First-principles data

[r2SCAN meta-GGA] Hf₃Nb₂B₆ (Cmmm): E_compound − E_competing phases = 5 meV atom⁻¹, DOS at EF = 0.28 per eV per atom
[r2SCAN with HSE06 band edges] α-CuInSe₂, In interstitial (Inᵢ) (remark: further charges may be stable): ZPL (e⁻ capture at q = +2) = 0.44 eV, dFC (electron capture, initial charge state +2) = 0.16 eV, avg. phonon energy (e⁻ capture at q = +2) = 24 meV, configuration-coordinate crossing-point barrier for electron capture by the +2 charge state = 0.13 eV, emission peak energy for radiative electron capture in charge state +2 = 0.28 eV, emission FWHM at 300 K for electron capture in charge state +2 = 0.22 eV
[r2SCAN+rVV10] Zn(HF)₂(AsF₆)₂ (P1̄): ΔE_hull = 6 meV atom⁻¹, crystal binding energy relative to isolated atoms = 3.53 eV per atom, crystallographic density Dx = 3.62 g/cm³
[HSE06+SOC] TlHgAsS₃ (Cmce), negative charge carriers (e⁻): peak relaxation-time-normalized power factor at 300 K with S at least 100 μV K⁻¹ in absolute value = 3.9 ×10¹⁰ W/(m K² s)
[r2SCAN+rVV10] AlSiOx glass (Al:Si = 61:39) (remark: a learned potential made the glass): average BEC of Al = 2.76 e, average BEC of O = -1.73 e, average BEC of Si = 3.17 e
[r2SCAN+rVV10] FrLiCdS₂ (I4̄m2): average Bader charge of Fr = 0.82 e, average Bader charge of Li = 0.88 e, average Bader charge of Cd = 0.79 e, average Bader charge of S = -1.25 e
[r2SCAN meta-GGA] Er2HfS5 (C2/m), (100) surface: E_surf = 0.27 J/m²
[r2SCAN meta-GGA] ScTa₂Ru₅B₂ (Cmmm): average Bader charge of Sc = 1.62 e, average Bader charge of Ta = 1.39 e, average Bader charge of Ru = -0.76 e, average Bader charge of B = -0.31 e